AlBAs2 (space group P-4m2); DFT (PBE); mean linear thermal expansion coefficient at 300 K: 5.539 10⁻⁶/K; mean Grüneisen parameter at 300 K: 0.798; heat capacity at constant pressure at 300 K: 82.60 J/(mol K); entropy at 298.15 K: 90.80 J/(mol K)
Bi10In13K4 (space group I-43m), element: K; PBEsol, harmonic; ratio of the lowest phonon gap's upper edge to its lower (1 if there is no gap) by PBEsol: 1.15; zero-point energy by PBEsol: 14.7 meV per atom; vibrational entropy at 298 K by PBEsol: 1515 J/(mol K); mean frequency of K's vibrations by PBEsol: 39 cm⁻¹; mean force constant of K by PBEsol: 5 N/m
wurtzite AlN (space group P63mc); PET-OMAD-S (machine-learned potential); lowest optical phonon at the zone centre (negative if imaginary): 224.5 cm⁻¹; mean linear thermal expansion coefficient at 300 K: 3.371 10⁻⁶/K; thermal expansion coefficient across the c axis at 300 K: 4.205 10⁻⁶/K; thermal expansion coefficient along the c axis at 300 K: 1.702 10⁻⁶/K; mean Grüneisen parameter at 300 K: 0.800; heat capacity at constant pressure at 300 K: 30.84 J/(mol K) [measured: linear thermal expansion coefficient = 4 10⁻⁶/K (hexagonal, single crystal, whisker), linear thermal expansion coefficient = 5.27 10⁻⁶/K (hexagonal, in the basal plane, 293 to 1073 K), linear thermal expansion coefficient = 4.15 10⁻⁶/K (hexagonal, along c), heat capacity = 30.1 J/(mol K) (298 K)]
delafossite CuInO2 (space group R-3m); DFT (PBEsol); mean linear thermal expansion coefficient at 300 K: 3.388 10⁻⁶/K; mean Grüneisen parameter at 300 K: 0.523; heat capacity at constant pressure at 300 K: 80.84 J/(mol K); entropy at 298.15 K: 97.76 J/(mol K)